CdSiI2F4 [I-4, No. 82] by DFT (r2SCAN) → D_calc 3.43 g/cc, formation energy ΔEcp relative to the most competing phases 18 meV/atom, cohesive energy 3.81 eV/atom